formula & space group & case & functional & remark & result \\
\hline
AgPd4Se & P21/m, No. 11 & - & r2SCAN meta-GGA & - & Pd–Se nearest-neighbor distance 2.42 angstrom; Pd–Ag nearest-neighbor distance 2.78 angstrom \\
Ga2Cu3ScO6 & P-3m1, No. 164 & - & DFT (PBEsol) & doubtful: two programs disagree under PBEsol & lattice thermal conductivity κL along c at 300 K 18.23 W/(m·K) \\
TaW2CN2 & Cm & - & DFT (PBEsol) & - & density of states N(E) averaged over approximately EF ± 0.2 eV 0.303 states/eV per atom; Hill-averaged shear modulus GH 253.1 GPa; isotropic Young's modulus in the Voigt–Reuss–Hill (VRH) scheme 625.1 GPa; polarization-averaged intraband plasma energy 4.597 eV; ⟨ρλ⟩ (orientational average) 12.43 10⁻¹⁶ Ω m²; VRH Poisson's ratio 0.235 \\
TaLaBa2O6 & C2/m, No. 12 & under 5 GPa & PET-MAD-S 1.6 (machine-learned potential) & - & frequency of the lowest Γ-point optical mode (negative values denote imaginary frequencies) 56.19 cm⁻¹ \\
PbSiGe6 & I-4, No. 82 & - & r2SCAN meta-GGA & - & cell volume per atom 24.3 Å³ per atom \\
Nb2MgC & P63/mmc, No. 194 & - & r2SCAN meta-GGA & - & occupation n_4d per Nb atom 4.2; Nb 4d-band center vs. EF (occupied states) -2.55 eV; occupation n_2p per C atom 3.2; C 2p-band center vs. EF (occupied states) -4.51 eV \\
amorphous Si94Zr6 oxynitride with 91% N & - & - & r2SCAN meta-GGA & a learned potential made the glass & total dielectric constant (electronic + ionic) 9.683 \\
BaPdAl3 & Cmcm & - & r2SCAN meta-GGA & metallic, and in good metals electrons carry most of the heat & bulk-to-shear modulus ratio 1.85; longitudinal acoustic velocity 4.82 km/s; transverse wave speed cT 2.70 km/s; Debye-averaged speed of sound 3.01 km/s; θ_Debye 318 K; minimum phonon thermal conductivity 0.72 W/(m·K) \\
1H-AlCaSi & - & - & r2SCAN meta-GGA & - & luminous transmittance of a 10 nm thick film 43 %; width of the hyperbolic region 0.14 eV; mean interband ε″ (800–2500 nm) 8.4 \\
RuErCa2O6 & P21/c, No. 14 & - & r2SCAN meta-GGA & - & Ru quadrupolar coupling magnitude 13.7 MHz; highest pure quadrupole resonance frequency of ruthenium 3.76 MHz \\
CrZrO4 & I41md & - & r2SCAN meta-GGA & - & cell volume per atom 11.1 Å³ per atom \\
Co7Mn6 & R-3m, No. 166 & - & r2SCAN meta-GGA & - & density of states N(E) averaged over approximately EF ± 0.4 eV 0.720 states/eV per atom; spin polarization P close to the Fermi level -18.99 %; maximum atom-resolved spin moment 3.685 Bohr magnetons \\
CoV2Ti8 & C2/m, No. 12 & - & r2SCAN meta-GGA & - & ρλ along the worst axis 24.7 ×10⁻¹⁶ Ω m² \\
P & Amm2, No. 38 & - & r2SCAN+rVV10 & - & stiffness matrix element C11 205 GPa; stiffness matrix element C12 8.8 GPa; stiffness matrix element C13 6.9 GPa; stiffness matrix element C22 26.2 GPa; stiffness matrix element C23 10.2 GPa; stiffness matrix element C33 22.1 GPa \\
Au8Cu2V & C2/m, No. 12 & - & r2SCAN meta-GGA & - & formation energy per atom -0.02 eV/atom \\
Mg2As & I4/mmm & - & r2SCAN meta-GGA & - & Mg–As nearest-neighbor distance 2.66 angstrom \\